Computed values

crystal; symmetry; system; theory; result
triclinic C₆H₆ClCuNO₃; P1̄; -; r2SCAN+rVV10; calculated band gap 1.17 eV
rhombohedral ScRh₄Ga₃(101̄0) slab; R3̄m; 6.2 Å film; optB88-vdW; density of states within about 0.2 eV of the Fermi energy 0.491 states/eV per atom
3R-WS2; R3m; interstitial S, in the growth that favours it most; r2SCAN+rVV10 with HSE06 band edges; "E_form at the VBM (q = +1) 3.72 eV; E_form at the VBM (q = 0) 3.43 eV; E_form at the VBM (q = -2) 7.37 eV"
monoclinic RbBiO₂; C2/c; -; r2SCAN; "Fröhlich α for holes 4.5; Fröhlich α for electrons 3.0"